Simulation summary

- Fe3RhPt2 (P4/mmm): r²SCAN states at the Fermi level 0.55 per eV per atom
- Zn2Ni5V (I4/mmm): r²SCAN states at the Fermi level 0.49 per eV per atom
- Ga3Au2Mg3 (Cmcm): r²SCAN states at the Fermi level 0.30 per eV per atom
- LaC2 (C2/c): r²SCAN states at the Fermi level 0.28 per eV per atom
- BiNiAs (Pmn21): r²SCAN states at the Fermi level 0.47 per eV per atom
- CaYAuGa (P4mm): r²SCAN states at the Fermi level 0.46 per eV per atom
- BiLa6As5 (C2/m): r²SCAN+rVV10 states at the Fermi level 0.037 per eV per atom
- Ga2Zn7Mg3 (R-3m): r²SCAN states at the Fermi level 0.28 per eV per atom
- Y3Fe8Ni (R-3m): r²SCAN states at the Fermi level 0.54 per eV per atom
- GaIn7Sr2 (P-4m2): r²SCAN states at the Fermi level 0.22 per eV per atom
- Ru2ThSi2 (I4/mmm): r²SCAN states at the Fermi level 0.45 per eV per atom
- GaIrLi2 (F-43m): r²SCAN states at the Fermi level 0.27 per eV per atom
- Ir5Y2P2 (P4/mmm): r²SCAN states at the Fermi level 0.30 per eV per atom
- YGdPBr2 (P3m1): r²SCAN+rVV10 states at the Fermi level 0.24 per eV per atom
- IrSr2N (I-42d): r²SCAN+rVV10 states at the Fermi level 0.51 per eV per atom
- AgLa3N (Pnma): r²SCAN+rVV10 states at the Fermi level 0.62 per eV per atom
- MoNi6Pd (P4/mmm): r²SCAN states at the Fermi level 0.57 per eV per atom
- Rh3Mg2Te (P-3m1): r²SCAN states at the Fermi level 0.53 per eV per atom
- Pd7Mg2Sb2 (Imm2): r²SCAN states at the Fermi level 0.33 per eV per atom
- VNbB4 (P6/mmm): r²SCAN states at the Fermi level 0.37 per eV per atom
- Ru2TaMg (P4/mmm): r²SCAN states at the Fermi level 0.49 per eV per atom
- Zr6Co5Rh (Cmmm): r²SCAN states at the Fermi level 0.58 per eV per atom
- Y6Sb3As2Te (C2/m): r²SCAN+rVV10 states at the Fermi level 0.18 per eV per atom
- Cu2GeTe2Se (Cmc21): r²SCAN+rVV10 states at the Fermi level 0.058 per eV per atom